Compound  Symmetry  Functional  r2SCAN Reuss-averaged bulk modulus at 300 K [GPa]
ordered Hf₁.₅Zr₀.₅NbAl  Pm  r²SCAN, Reuss's bound at 300 K  120.6